| Formula | Space group | Theory | Energy above the ground-state hull [meV atom⁻¹] | Atomisation energy per atom [eV per atom] | Density of states at the Fermi level [per eV per atom] | Bare linear specific-heat coefficient γb [mJ/(mol K²)] | Volumetric mass density [g/cc] |
|---|---|---|---|---|---|---|---|
| RuMoTi₂ | P4/mmm | r2SCAN | 76 | 5.75 | 0.89 | 8.40 | 8.11 |